DFT results

- CsNbTeO6 in P312, No. 149: HSE conventional cell volume 164.9 Å³, number of formula units Z 1
- Ga4C2SSe in I-4, No. 82: GGA-PBEsol (remark: doubtful: two programs disagree under PBEsol) cell volume 259.9 Å³, number of formula units Z 2
- Ba2SrWO6 in C2/m, No. 12: r²SCAN unit cell volume 316.8 Å³, number of formula units Z 2, volume per atom 15.84 Å³
- Y2Sc4P2As3Sb in Cm, No. 8: HSE cell volume 529.1 Å³, number of formula units Z 2, volume per atom 22.05 Å³